First-principles data

Task: estimate the HSE result for CdCl₆CsY [P312] (same cell size and shape as CsScCdCl₆) (remark: doubtful).
Answer: hole mass (harmonic mean over directions) 4.611 m_e

Task: estimate the r²SCAN result for H₂Hf₃Mg₂N₈Ta₂ [Fmmm].
Answer: formation energy -1.27 eV per atom

Q: What does HSE give for AgF₅Tl [Immm]?
A: The theoretical band gap is 2.28 eV.

Q: What does r2SCAN+U give for B₄O₇V [Cmcm] (at T = 600 K)?
A: The frequency below which heat is carried in 100 nm grains (50%) is 150 cm-1 and the frequency below which heat is carried in 100 nm grains (90%) is 580 cm-1.